Calculated properties

r2SCAN predicts that monoclinic Mg₈Rh₂Ir [C2/m, No. 12] has a worst-axis resistivity scaling figure of merit ρ0 × λ of 20.7 ×10⁻¹⁶ Ω m².
r2SCAN predicts that tetragonal V₄FeGe₃ [I4/mcm, No. 140] has a worst-axis resistivity scaling figure of merit ρ0 × λ of 73.4 ×10⁻¹⁶ Ω m² and a spin polarization of the current of -33 %.
r2SCAN predicts that tetragonal platinum monosilicide [I4/mcm, No. 140] has a worst-axis resistivity scaling figure of merit ρ0 × λ of 48.8 ×10⁻¹⁶ Ω m².
r2SCAN gives tetragonal ScTaAl [P4/nmm, No. 129] a worst-axis resistivity scaling figure of merit ρ0 × λ of 60.5 ×10⁻¹⁶ Ω m².